Calculated properties

* CdTaNbO6 [Cm, #8]: MACE-MPA-0 (machine-learned potential) transverse sound velocity v_t of the polycrystalline aggregate 2.598 km s⁻¹, Debye temperature (elastic) 359.7 K
* tetragonal WO3 [P4/ncc, #130]: r2SCAN with spin–orbit coupling (remark: The undoped crystal's own electrons and holes change the coefficient by 10 μV/K or more up to 10¹⁸ per cm³ at 900 K, and the second set's often at heavier doping and lower temperature too. Those values hang on the gap, and on giving electrons and holes the same relaxation time. r2SCAN usually makes a gap too narrow. HSE06 gives these bands a gap of 2.33 eV) thermoelectric power of the undoped crystal parallel to the a axis at 900 K -748 μV/K, undoped c-axis Seebeck coefficient at 900 K 1131 μV/K